Simulation summary

- In2Se (#63): r2SCAN+rVV10 (remark: metallic, and in good metals electrons carry most of the heat) bulk-to-shear modulus ratio 1.88, vl 3.32 km/s, vt 1.85 km/s, average speed of sound 2.06 km/s, θ_Debye 206 K, minimal lattice thermal conductivity (k_min) 0.44 W/m·K
- La3ON2 (#71): DFT-r2SCAN (remark: metallic, and in good metals electrons carry most of the heat) bulk-to-shear modulus ratio 1.89, vl 5.65 km/s, vt 3.15 km/s, average speed of sound 3.50 km/s, θ_Debye 398 K, minimal lattice thermal conductivity (k_min) 0.97 W/m·K
- Co5Si (#65): DFT-r2SCAN (remark: metallic, and in good metals electrons carry most of the heat) bulk-to-shear modulus ratio 2.00, vl 6.52 km/s, vt 3.57 km/s, average speed of sound 3.98 km/s, θ_Debye 536 K, minimal lattice thermal conductivity (k_min) 1.6 W/m·K
- Tl2Ni(H2P2O7)2·2H2O (#2): r2SCAN+U+rVV10 bulk-to-shear modulus ratio 2.08, vl 3.23 km/s, vt 1.75 km/s, average speed of sound 1.95 km/s, θ_Debye 259 K, minimal lattice thermal conductivity (k_min) 0.74 W/m·K
- Pr2B5 (#15): DFT-r2SCAN (remark: metallic, and in good metals electrons carry most of the heat) bulk-to-shear modulus ratio 1.65, vl 6.07 km/s, vt 3.51 km/s, average speed of sound 3.90 km/s, θ_Debye 482 K, minimal lattice thermal conductivity (k_min) 1.3 W/m·K
- B20 RuGe (P213): DFT-r2SCAN bulk-to-shear modulus ratio 2.08, vl 5.51 km/s, vt 2.98 km/s, average speed of sound 3.33 km/s, θ_Debye 408 K, minimal lattice thermal conductivity (k_min) 1.1 W/m·K
- Sc2ZrGa4 (Immm): DFT-r2SCAN (remark: metallic, and in good metals electrons carry most of the heat) bulk-to-shear modulus ratio 1.64, vl 5.41 km/s, vt 3.14 km/s, average speed of sound 3.48 km/s, θ_Debye 389 K, minimal lattice thermal conductivity (k_min) 0.92 W/m·K
- La3YMg4 (P4/mmm): DFT-r2SCAN (remark: metallic, and in good metals electrons carry most of the heat) bulk-to-shear modulus ratio 1.64, vl 4.00 km/s, vt 2.32 km/s, average speed of sound 2.57 km/s, θ_Debye 245 K, minimal lattice thermal conductivity (k_min) 0.49 W/m·K
- MnCr2Te4 (Fd-3m): r2SCAN+rVV10 bulk-to-shear modulus ratio 2.68, vl 3.84 km/s, vt 1.92 km/s, average speed of sound 2.15 km/s, θ_Debye 213 K, minimal lattice thermal conductivity (k_min) 0.48 W/m·K
- CaAl2Si6O16·5H2O (P21): DFT-r2SCAN bulk-to-shear modulus ratio 1.65, vl 6.55 km/s, vt 3.79 km/s, average speed of sound 4.21 km/s, θ_Debye 558 K, minimal lattice thermal conductivity (k_min) 1.6 W/m·K
- BiSb3Se6 (#11): r2SCAN+rVV10 bulk-to-shear modulus ratio 3.13, vl 2.66 km/s, vt 1.26 km/s, average speed of sound 1.41 km/s, θ_Debye 138 K, minimal lattice thermal conductivity (k_min) 0.31 W/m·K
- MnCuAu2 (#123): DFT-r2SCAN (remark: metallic, and in good metals electrons carry most of the heat) bulk-to-shear modulus ratio 4.44, vl 3.62 km/s, vt 1.50 km/s, average speed of sound 1.70 km/s, θ_Debye 203 K, minimal lattice thermal conductivity (k_min) 0.59 W/m·K
- Ba2Pd6AuB (#166): DFT-r2SCAN (remark: metallic, and in good metals electrons carry most of the heat) bulk-to-shear modulus ratio 2.90, vl 3.79 km/s, vt 1.84 km/s, average speed of sound 2.07 km/s, θ_Debye 227 K, minimal lattice thermal conductivity (k_min) 0.56 W/m·K
- Ca5Ag4Au (#123): DFT-r2SCAN (remark: metallic, and in good metals electrons carry most of the heat) bulk-to-shear modulus ratio 2.56, vl 3.42 km/s, vt 1.73 km/s, average speed of sound 1.94 km/s, θ_Debye 198 K, minimal lattice thermal conductivity (k_min) 0.45 W/m·K
- In2IrO6 (#58): DFT-r2SCAN bulk-to-shear modulus ratio 2.65, vl 4.97 km/s, vt 2.49 km/s, average speed of sound 2.79 km/s, θ_Debye 351 K, minimal lattice thermal conductivity (k_min) 0.99 W/m·K
- Sr4Rh3C5 (#12): DFT-r2SCAN (remark: metallic, and in good metals electrons carry most of the heat) bulk-to-shear modulus ratio 2.75, vl 4.67 km/s, vt 2.31 km/s, average speed of sound 2.60 km/s, θ_Debye 290 K, minimal lattice thermal conductivity (k_min) 0.73 W/m·K